First-principles data

formula, symmetry, functional, result
N1 S5 Y6, C2/m, DFT-r2SCAN, elastic modulus c44 81.7 GPa; elastic modulus c55 82.9 GPa; elastic modulus c66 64.5 GPa; elastic modulus c15 -27.5 GPa; elastic modulus c25 27.3 GPa; elastic modulus c35 0.5 GPa
Co1 Ge1 Li2 S4, Pc, DFT-r2SCAN, elastic modulus c44 23.9 GPa; elastic modulus c55 22.2 GPa; elastic modulus c66 16.8 GPa; elastic modulus c15 0.0 GPa; elastic modulus c25 -0.2 GPa; elastic modulus c35 0.9 GPa
Ni1 Pt1, Cm, DFT-r2SCAN, elastic modulus c44 108 GPa; elastic modulus c55 73.6 GPa; elastic modulus c66 78.6 GPa; elastic modulus c15 -15.0 GPa; elastic modulus c25 -7.4 GPa; elastic modulus c35 46.8 GPa
Cu2 Ir1 Zr1, I4/mmm, DFT-r2SCAN, elastic modulus c11 274 GPa; elastic modulus c12 175 GPa; elastic modulus c13 145 GPa; elastic modulus c33 218 GPa; elastic modulus c44 98.8 GPa; elastic modulus c66 34.1 GPa
Ti2TaAl, P4/mmm, DFT-r2SCAN, elastic modulus c11 157 GPa; elastic modulus c12 119 GPa; elastic modulus c13 93.4 GPa; elastic modulus c33 165 GPa; elastic modulus c44 90.7 GPa; elastic modulus c66 86.9 GPa
Ca1 F11 Pd2, I4/mcm, DFT-r2SCAN, elastic modulus c11 102 GPa; elastic modulus c12 57.3 GPa; elastic modulus c13 36.1 GPa; elastic modulus c33 80.4 GPa; elastic modulus c44 21.8 GPa; elastic modulus c66 39.3 GPa
F6 Ru1 Sr1, P-1, DFT-r2SCAN, elastic modulus c45 4.9 GPa; elastic modulus c46 7.6 GPa; elastic modulus c56 6.2 GPa
C₁₄H₉Cu₂N₅S₂, P2₁, r²SCAN+rVV10, elastic modulus c11 55.0 GPa; elastic modulus c12 24.4 GPa; elastic modulus c13 16.9 GPa; elastic modulus c22 27.7 GPa; elastic modulus c23 13.8 GPa; elastic modulus c33 39.9 GPa
Ag1 Al2 Au7, I4/mmm, DFT-r2SCAN, elastic modulus c11 150 GPa; elastic modulus c12 104 GPa; elastic modulus c13 118 GPa; elastic modulus c33 146 GPa; elastic modulus c44 35.8 GPa; elastic modulus c66 10.4 GPa
Ag2 Al7 Ca1 La2, R-3m, DFT-r2SCAN, elastic modulus c11 130 GPa; elastic modulus c12 32.8 GPa; elastic modulus c13 49.8 GPa; elastic modulus c33 144 GPa; elastic modulus c44 46.2 GPa; elastic modulus c14 -4.6 GPa
La6P5, C2/m, r²SCAN+rVV10, elastic modulus c44 49.2 GPa; elastic modulus c55 50.0 GPa; elastic modulus c66 37.4 GPa; elastic modulus c15 -16.6 GPa; elastic modulus c25 16.1 GPa; elastic modulus c35 0.2 GPa
O2 Te1 V1, C2/m, r²SCAN+U+rVV10, elastic modulus c46 0.5 GPa
Co4 Si3 Zn1, R3, DFT-r2SCAN, elastic modulus c11 379 GPa; elastic modulus c12 139 GPa; elastic modulus c13 128 GPa; elastic modulus c33 360 GPa; elastic modulus c44 125 GPa; elastic modulus c14 -1.0 GPa
C1 Mg1 Ru1 Sc2, P4/mmm, DFT-r2SCAN, elastic modulus c11 241 GPa; elastic modulus c12 22.1 GPa; elastic modulus c13 64.6 GPa; elastic modulus c33 393 GPa; elastic modulus c44 69.9 GPa; elastic modulus c66 45.3 GPa
In6 La1 Ni3, Pmmn, DFT-r2SCAN, elastic modulus c11 150 GPa; elastic modulus c12 67.4 GPa; elastic modulus c13 50.5 GPa; elastic modulus c22 144 GPa; elastic modulus c23 56.2 GPa; elastic modulus c33 128 GPa
Ga1 O1 P1 Se3, P1, DFT-r2SCAN, elastic modulus c44 26.3 GPa; elastic modulus c55 31.2 GPa; elastic modulus c66 14.2 GPa; elastic modulus c14 -3.1 GPa; elastic modulus c15 -11.5 GPa; elastic modulus c16 0.4 GPa
Ca1 Cu8 Mg3, R3m, DFT-r2SCAN, elastic modulus c11 154 GPa; elastic modulus c12 69.3 GPa; elastic modulus c13 62.4 GPa; elastic modulus c33 149 GPa; elastic modulus c44 34.9 GPa; elastic modulus c14 -7.3 GPa
C₁₀H₁₂N₄OS, P-1, r²SCAN+rVV10, elastic modulus c11 17.4 GPa; elastic modulus c12 11.3 GPa; elastic modulus c13 10.1 GPa; elastic modulus c22 36.7 GPa; elastic modulus c23 15.5 GPa; elastic modulus c33 20.6 GPa
NaTmGeO4, Pnma, DFT-r2SCAN, elastic modulus c44 48.3 GPa; elastic modulus c55 57.1 GPa; elastic modulus c66 55.8 GPa
Bi3 O7 Sb1, P-1, DFT-r2SCAN, elastic modulus c45 -21.2 GPa; elastic modulus c46 -1.3 GPa; elastic modulus c56 7.3 GPa
pyridine iodine monochloride, P-1, r²SCAN+rVV10, elastic modulus c45 2.6 GPa; elastic modulus c46 2.1 GPa; elastic modulus c56 1.5 GPa
epsilon-iron(III) oxyhydroxide, Pmn2₁, r²SCAN+U, elastic modulus c44 116 GPa; elastic modulus c55 77.8 GPa; elastic modulus c66 81.6 GPa
ZrVB2, Amm2, DFT-r2SCAN, elastic modulus c44 162 GPa; elastic modulus c55 172 GPa; elastic modulus c66 193 GPa
Al2 Hf3 Zr3, R32, DFT-r2SCAN, elastic modulus c11 179 GPa; elastic modulus c12 64.4 GPa; elastic modulus c13 72.7 GPa; elastic modulus c33 172 GPa; elastic modulus c44 65.6 GPa; elastic modulus c14 11.0 GPa
YBi2WO8, Cmmm, DFT-r2SCAN, elastic modulus c44 65.5 GPa; elastic modulus c55 34.2 GPa; elastic modulus c66 17.8 GPa
Cu2 Ru1 Sc4, R-3m, DFT-r2SCAN, elastic modulus c11 141 GPa; elastic modulus c12 57.3 GPa; elastic modulus c13 60.6 GPa; elastic modulus c33 116 GPa; elastic modulus c44 51.7 GPa; elastic modulus c14 15.1 GPa
Br2 Cl1 Na3, Immm, r²SCAN+rVV10, elastic modulus c11 45.8 GPa; elastic modulus c12 10.3 GPa; elastic modulus c13 21.4 GPa; elastic modulus c22 56.0 GPa; elastic modulus c23 10.3 GPa; elastic modulus c33 45.3 GPa
Ag1 Br5 Na4, Immm, r²SCAN+rVV10, elastic modulus c44 10.2 GPa; elastic modulus c55 19.8 GPa; elastic modulus c66 10.5 GPa
Co1 Fe4 Ni1, C2/m, DFT-r2SCAN, elastic modulus c44 104 GPa; elastic modulus c55 94.7 GPa; elastic modulus c66 119 GPa; elastic modulus c15 -31.9 GPa; elastic modulus c25 -5.7 GPa; elastic modulus c35 30.9 GPa
Fe2CoSi, Immm, DFT-r2SCAN, elastic modulus c44 59.9 GPa; elastic modulus c55 129 GPa; elastic modulus c66 172 GPa
B2 Ti1 V1, Amm2, DFT-r2SCAN, elastic modulus c44 213 GPa; elastic modulus c55 211 GPa; elastic modulus c66 267 GPa
Ba1 Ga2 Pt2 Y1, P-3m1, DFT-r2SCAN, elastic modulus c11 134 GPa; elastic modulus c12 76.5 GPa; elastic modulus c13 58.0 GPa; elastic modulus c33 84.6 GPa; elastic modulus c44 18.7 GPa; elastic modulus c14 2.4 GPa